Computed values

With r²SCAN+rVV10, we obtain for Fm-3m NdSb(100) on P42/mnm SnO2(100) a shortest distance across of 2.37 Å and an interface dipole of -1.88 eV.

With DFT (r2SCAN), we obtain for Al3As3GaSb in Amm2, #38 an energy of formation of -0.46 eV/atom.